Simulation summary

hcp Ag (P63/mmc) was studied in EAM (force field), where its volume of the unit cell (2 atoms) equals 34.43 Å³ and its volume per atom equals 17.21 Å³.